[r²SCAN] Pd5AlSi (P4/mmm): 4d orbital population per Pd atom (occupied states) = 9.3, band center ε_4d − E_F of occupied Pd states = -2.98 eV, 3p orbital population per Al atom (occupied states) = 1.9, band center ε_3p − E_F of occupied Al states = -3.71 eV, 3p orbital population per Si atom (occupied states) = 2.7, band center ε_3p − E_F of occupied Si states = -4.05 eV
[r2SCAN+U+rVV10] Mn3PtO8 (R-3m): average Mn vibrational frequency ω_av = 328 cm^-1, average Pt vibrational frequency ω_av = 198 cm^-1, average O vibrational frequency ω_av = 501 cm^-1
[r²SCAN] ordered PbSnS0.5Se1.5 (Pmm2), uniaxially strained by +0.75% along [010] (remark: without LO-TO splitting): top zone-centre optical mode = 195 cm^-1
[r²SCAN] ordered Sr0.25Ca0.75Ag (P4/mmm): shear modulus μ = 15.5 GPa, Young's modulus = 40.8 GPa, Poisson's ratio (μ) = 0.32, crystallographic density D_x = 5.07 g/cm³, K = 37.4 GPa, elastic anisotropy index Aᵁ = 0.10
[DD-RSH-CAM] HfO2 (Pca21), phosphorus interstitial: (+3/+5) thermodynamic transition level above the valence band edge = 3.32 eV, (+3/+5) thermodynamic transition level below the conduction band edge = 3.87 eV, (+1/+3) thermodynamic transition level above the valence band edge = 4.33 eV, (+1/+3) thermodynamic transition level below the conduction band edge = 2.86 eV, (-1/+1) thermodynamic transition level above the valence band edge = 4.56 eV, (-1/+1) thermodynamic transition level below the conduction band edge = 2.62 eV
[r²SCAN] NdNiRu (Imma) (remark: 4f moments left out; the magnetic order is undecided): max. atomic moment = 0.17 Bohr magnetons, magnetization = 0.04 T, absolute spin polarisation at the Fermi level = 11 %, energy of the lowest non-ferromagnetic order relative to the ferromagnetic state = 2 meV per magnetic atom
[r²SCAN] Na2CoTe2F (P-3m1): Co 3d partial density of states at the Fermi level per eV per Co atom = 0.34, Te 5s partial density of states at the Fermi level per eV per Te atom = 0.010, Te 5p partial density of states at the Fermi level per eV per Te atom = 0.22, F 2p partial density of states at the Fermi level per eV per F atom = 0.001
[r2SCAN+rVV10] MgHgTe2 (R3m): shear modulus μ = 13 GPa, Young's modulus = 35 GPa
[r2SCAN+D4] RaInO6I (P312), on the lattice of RaAlO6I (remark: without LO-TO splitting): top zone-centre optical mode = 757 cm^-1
[r²SCAN] Pd2Te (Pnma): crystallographic density D_x = 9.88 g/cm³, formation energy ΔE_cp relative to the most competing phases = 66 meV atom⁻¹, cohesive energy per atom = 3.77 eV/atom, DOS at E_F = 0.53 per eV per atom
[r2SCAN+rVV10] BeGa2I4 (Cm): calculated band gap = 2.32 eV
[r²SCAN] VFe2B4 (Immm), (112) surface plane, B termination above FeB: surface relaxation Δz of the outer B atoms (relative to the slab center, outward positive) = -0.07 Å